Computed values

[r2SCAN+rVV10] gray tin (Sn), (100) slab: surface energy σ = 0.7 J/m2; vs measured: Sn (I41/amd): mean surface energy 0.68 J/m² (solid at melting point)
[DFT-r2SCAN] (331) LiAgSb surface [F-43m]: surface energy σ = 0.6 J/m2
[HISS+SOC] (100) PtB surface [I4/mmm], 3.8 Å slab (remark: doubtful: it includes the strain energy of another functional's geometry): surface energy σ = 2.2 J/m2
[r2SCAN+rVV10] ScPS4 [P-1], (010) surface, ending in S over S and P: surface energy σ = 0.2 J/m2